| formula | space group | functional | result |
|---|---|---|---|
| Ti4Ta2NbMo2 | No. 2 | DFT-r2SCAN | E above hull 44 meV per atom; cohesive energy of the solid 5.86 eV per atom; N(E_F) 1.15 per eV per atom; bare Sommerfeld coefficient 24.30 mJ/(mol K²); ρ 9.14 g/cm³; formation energy E_f calculated with spin–orbit coupling (SOC) -0.048 eV per atom |
| YSc4Rh5 | No. 123 | DFT-r2SCAN | E above hull 17 meV per atom; cohesive energy of the solid 5.76 eV per atom; N(E_F) 0.33 per eV per atom; bare Sommerfeld coefficient 7.8 mJ/(mol K²); ρ 7.56 g/cm³ |
| CoPt2O6 | P-31m | r²SCAN+U | E above hull 99 meV per atom; N(E_F) 0.19 per eV per atom; bare Sommerfeld coefficient 3.96 mJ/(mol K²); ρ 9.38 g/cm³; formation energy E_f calculated with spin–orbit coupling (SOC) -0.746 eV per atom |
| Sc4RhPd2In | R-3m | DFT-r2SCAN | E above hull 41 meV per atom; cohesive energy of the solid 4.85 eV per atom; N(E_F) 0.42 per eV per atom; bare Sommerfeld coefficient 7.92 mJ/(mol K²); ρ 6.79 g/cm³ |
| Hf2Rh4Pd2B | No. 139 | DFT-r2SCAN | E above hull 12 meV per atom; cohesive energy of the solid 6.30 eV per atom; N(E_F) 0.52 per eV per atom; bare Sommerfeld coefficient 11.07 mJ/(mol K²); ρ 12.7 g/cm³; formation energy E_f calculated with spin–orbit coupling (SOC) -0.871 eV per atom |
| CaSc2Pd4Ge4 | No. 71 | DFT-r2SCAN | E above hull 0.0 meV per atom; cohesive energy of the solid 4.71 eV per atom; N(E_F) 0.30 per eV per atom; bare Sommerfeld coefficient 7.7 mJ/(mol K²); ρ 7.25 g/cm³ |
| Sc2HfIr2 | No. 164 | DFT-r2SCAN | E above hull 33 meV per atom; cohesive energy of the solid 6.68 eV per atom; N(E_F) 0.52 per eV per atom; bare Sommerfeld coefficient 6.15 mJ/(mol K²); ρ 11 g/cm³; formation energy E_f calculated with spin–orbit coupling (SOC) -0.940 eV per atom |
| NbNiZn | No. 189 | DFT-r2SCAN | E above hull 30 meV per atom; cohesive energy of the solid 4.40 eV per atom; N(E_F) 0.47 per eV per atom; bare Sommerfeld coefficient 3.33 mJ/(mol K²); ρ 8.74 g/cm³ |